Computed values

Task: estimate the PBEsol result for Ba<sub>4</sub>Tc<sub>3</sub>O<sub>12</sub> (R-3m).
Answer: unit cell volume (hexagonal axes, Z = 3) 754.7 Å³

Task: estimate the r2SCAN result for BaGa(BO3)F2 (P63/m).
Answer: unit cell volume 198.7 Å³ and number of formula units Z 2

Task: estimate the r2SCAN+U result for LiNi<sub>6</sub>O<sub>6</sub>F (I4/mmm).
Answer: unit cell volume 254.0 Å³, number of formula units Z 2 and volume per atom 9.070 Å³

Task: estimate the PBEsol result for In<sub>2</sub>Ga<sub>2</sub>N<sub>3</sub>As (Cm).
Answer: unit cell volume (16 atoms) 254.2 Å³ and volume per atom 15.89 Å³

Q: What does r2SCAN give for LiTl<sub>3</sub>Zr<sub>3</sub>S<sub>8</sub> (R-3m)?
A: The unit cell volume (hexagonal axes, Z = 3) is 1098 Å³.

Q: What does r2SCAN give for Nb<sub>5</sub>Ge<sub>3</sub> (I4/mcm)?
A: The unit cell volume (Z = 4) is 533.4 Å³.

Q: What does PBEsol give for Pb<sub>2</sub>SbNbO<sub>6</sub> (Pmm2)?
A: The unit cell volume (10 atoms) is 159.8 Å³.

Task: estimate the AM05 result for Hf<sub>2</sub>WSi<sub>6</sub> (C222).
Answer: unit cell volume (18 atoms) 264.8 Å³

Task: estimate the r2SCAN result for Y<sub>2</sub>In (Cmcm).
Answer: unit cell volume (12 atoms) 345.0 Å³

Q: What does r2SCAN give for AlBO<sub>3</sub> (C2/m)?
A: The unit cell volume is 154.0 Å³ and the number of atoms in the cell is 20.

Task: estimate the SevenNet-l3i5 (machine-learned potential) result for Pb<sub>2</sub>TiVO<sub>6</sub> (P4/mmm).
Answer: unit cell volume 123.5 Å³ and number of atoms in the cell 10

Q: What does EAM (force field) give for NiFe (R-3m)?
A: The unit cell volume (hexagonal axes, Z = 3) is 67.43 Å³.

Q: What does PET-OMat-S (machine-learned potential) give for IrCu<sub>2</sub>Ni (I4/mmm)?
A: The unit cell volume is 98.71 Å³, the number of atoms in the cell is 8 and the volume per atom is 12.34 Å³.

Q: What does PBEsol give for Sr<sub>2</sub>RuAlO<sub>6</sub> (Fm-3m) (remark: not the ground state)?
A: The unit cell volume (Z = 4) is 450.6 Å³.

Q: What does r2SCAN give for C54 TiGe<sub>2</sub>?
A: The unit cell volume (Z = 8) is 379.6 Å³ and the volume per atom is 15.81 Å³.

Task: estimate the r2SCAN result for ZrGeO<sub>4</sub> (P-4m2).
Answer: unit cell volume (Z = 1) 64.00 Å³ and volume per atom 10.67 Å³